When TaVS<sub>5</sub> (No. 6) is calculated with DFT (PBE), the cell volume V (7 atoms) is 193.6 Å³.

When LiMgPtAl (No. 129) is calculated with DFT (r2SCAN), the cell volume V (Z = 2) is 120.6 Å³ and the volume per atom is 15.07 Å³.

When Hf<sub>2</sub>NbIn (No. 65) is calculated with DFT (r2SCAN), the cell volume V (8 atoms) is 167.1 Å³.

When ordered Al<sub>0.5</sub>In<sub>0.5</sub>P (No. 115) is calculated with MACE-MPA-0 (machine-learned potential), the cell volume V is 93.94 Å³ and the number of atoms in the cell is 4.

When PbWF<sub>6</sub> (No. 148) is calculated with DFT (r2SCAN), the cell volume V (hexagonal axes) is 400.0 Å³ and the number of formula units Z is 3.

We ran PBEsol0 on BaTiPb<sub>2</sub>O<sub>6</sub> (No. 99) and found that its cell volume V is 141.2 Å³ and its number of atoms in the cell is 10.

We ran DFT (PBEsol) on AuGa (No. 62) and found that its cell volume V (Z = 4) is 138.9 Å³.

When CaZn<sub>2</sub>Ga<sub>2</sub> (No. 69) is calculated with DFT (PBEsol), the cell volume V is 368.4 Å³ and the number of atoms in the cell is 20.